compound & space group & functional & result \\
\hline
monoclinic Ba$_{2}$P$_{3}$Pa & C2/m, no. 12 & r²SCAN+rVV10 & cell volume V 712.8 Å³; number of formula units Z 4 \\
tetragonal AgBa$_{2}$CoN & P4/mmm, no. 123 & DFT-HSE06 & cell volume V (5 atoms) 118.4 Å³ \\
rhombohedral Ca$_{3}$MgSnTe$_{5}$ & R-3m, no. 166 & r²SCAN+rVV10 & cell volume V (hexagonal axes, Z = 6) 1846 Å³; volume per atom 30.76 Å³ \\
tetragonal GeIr$_{4}$Si & P4/mmm, no. 123 & MS-PBEl & cell volume V 90.38 Å³; number of formula units Z 1 \\